Simulation summary

Compound & Space group & Theory & Result \\
\hline
orthorhombic InAlS3 & No. 36 & r²SCAN+rVV10 & calculated band gap of the monolayer 2.57 eV; calculated smallest direct gap of the isolated layer 2.59 eV \\
monoclinic MnSb4Se7 & No. 8 & r²SCAN+rVV10 & calculated band gap of the monolayer 0.70 eV; calculated smallest direct gap of the isolated layer 0.73 eV; calculated monolayer band gap with spin-orbit coupling 0.57 eV \\
monoclinic Bi(NO3)(SeO3) & No. 15 & HSE06 hybrid DFT & calculated band gap of the monolayer 5.01 eV \\
rhombohedral tantalum ditelluride & No. 160 & r²SCAN+rVV10 & calculated band gap of the monolayer 0.28 eV; calculated smallest direct gap of the isolated layer 0.42 eV \\
monoclinic AgMg3Cl8 & No. 12 & HSE06 hybrid DFT & calculated band gap of the monolayer 1.45 eV \\
rhombohedral Bi2MgTe4 & No. 166 & HSE06 hybrid DFT & calculated band gap of the monolayer 1.61 eV \\
trigonal Mn2GeI6 & No. 162 & HSE06 hybrid DFT & calculated band gap of the monolayer 3.59 eV \\